Simulation summary

PBEsol+DMFT run on Mn3B4 (Immm), -0.8% biaxial strain in the (100) plane finished: electronic specific heat coefficient = 67.529 mJ/(mol K²)
r²SCAN run on Mn₃Fe (P2₁/m) finished: energy above the hull (EAH) = 72 meV atom⁻¹, cohesive energy Ec = 3.52 eV per atom, density of states at the Fermi level = 0.77 per eV per atom, band value of the electronic specific heat coefficient = 7.28 mJ/(mol K²), ρ_calc = 7.01 g/cm3
r²SCAN run on zincblende beryllium polonide (BePo) (F-43m) finished: phonon contribution to the entropy (T = 50 K) = 10.8 J/(mol K), phonon contribution to the entropy (T = 100 K) = 25.2 J/(mol K), phonon contribution to the entropy (T = 200 K) = 46.4 J/(mol K), phonon contribution to the entropy (T = 298 K) = 62.2 J/(mol K), phonon contribution to the entropy (T = 600 K) = 94.2 J/(mol K), phonon contribution to the entropy (T = 1000 K) = 119.0 J/(mol K)
r²SCAN run on Cu₅Au (Cm) finished: energy above the hull (EAH) = 47 meV atom⁻¹, cohesive energy Ec = 3.80 eV per atom, density of states at the Fermi level = 0.29 per eV per atom, band value of the electronic specific heat coefficient = 4.14 mJ/(mol K²), ρ_calc = 11.31 g/cm3, SOC-corrected formation energy = 0.010 eV per atom
r²SCAN run on Rb4PbO4 (P-1) finished: isochoric molar heat capacity at 50 K = 91.8 J/(mol K), isochoric molar heat capacity at 100 K = 145.8 J/(mol K), isochoric molar heat capacity at 200 K = 188.1 J/(mol K), isochoric molar heat capacity at 298 K = 204.3 J/(mol K), isochoric molar heat capacity at 600 K = 218.7 J/(mol K), isochoric molar heat capacity at 1000 K = 222.3 J/(mol K)
r²SCAN run on RbNdW₂O₈ (C2/c) finished: phonon contribution to the entropy (T = 50 K) = 25 J/(mol K), phonon contribution to the entropy (T = 100 K) = 79 J/(mol K), phonon contribution to the entropy (T = 200 K) = 182 J/(mol K), phonon contribution to the entropy (T = 298 K) = 265 J/(mol K), phonon contribution to the entropy (T = 600 K) = 443 J/(mol K), phonon contribution to the entropy (T = 1000 K) = 588 J/(mol K)
r²SCAN run on Cu₂C₃S₃ (P-1) finished: energy above the hull (EAH) = 177 meV atom⁻¹, cohesive energy Ec = 4.91 eV per atom, density of states at the Fermi level = 0.14 per eV per atom, band value of the electronic specific heat coefficient = 2.56 mJ/(mol K²), ρ_calc = 3.65 g/cm3
r2SCAN+rVV10 run on indium(II) sulfide (InS) (R3m) finished: phonon contribution to the entropy (T = 50 K) = 16.2 J/(mol K), phonon contribution to the entropy (T = 100 K) = 35.2 J/(mol K), phonon contribution to the entropy (T = 200 K) = 63.0 J/(mol K), phonon contribution to the entropy (T = 298 K) = 81.4 J/(mol K), phonon contribution to the entropy (T = 600 K) = 115.2 J/(mol K), phonon contribution to the entropy (T = 1000 K) = 140.6 J/(mol K) [experiment: InS (Pnnm): standard entropy = 67 J/(mol K) (298.15 K)]